formula & symmetry & case & functional & remark & surface electron affinity [eV] \\
\hline
(10-11)-oriented CaBe2P2 surface & P-3m1, No. 164 & 8.7 Å slab & WC & - & 2.85 \\
(101)-oriented C3H6KO7P surface & P212121, No. 19 & terminated by H (out of KH) over H (out of HC), HO2 (out of KHO3), KO (out of KHO3), O, C (out of HC), P, C, H, K (out of KH) and H, from the bulk band edges & r2SCAN+rVV10 & - & 0.40 \\
(110)-oriented Ni2Te3O8 surface & C2/c, No. 15 & terminated by O over Ni, from the bulk band edges & HSE06 & - & 2.49 \\
(101)-oriented Li2SrGeS4 surface & I-42m, No. 121 & terminated by half a layer of Sr over S, from the bulk band edges & r2SCAN & - & 2.20 \\
(101)-oriented SrGaAlSe4 surface & P4/nbm, No. 125 & 9.6 Å slab & HSE12 & - & 3.30 \\
(111)-oriented FeO surface & C2/c, No. 15 & terminated by O over 2 Fe, from the bulk band edges & HSE06 & - & 1.79 \\
SnSSe & P63mc & sheet, 1 layer & PBE0@PBE & doubtful & 4.82 \\
(100)-oriented Rb3Tm2Cu4Br13 surface & Pn-3, No. 201 & terminated by Rb3Br4 (out of Rb3Br5) over 2 Cu, from the bulk band edges & HSE06 & 4f levels left out & 1.92 \\